Crystal, Space group, Theory, Electron–phonon coupling constant times mean square phonon energy in r2SCAN [meV²], Logarithmic average phonon frequency ω_log in r2SCAN [meV]
La2Pt4Cu3, "Cmce, #64", r2SCAN, 46, 9.4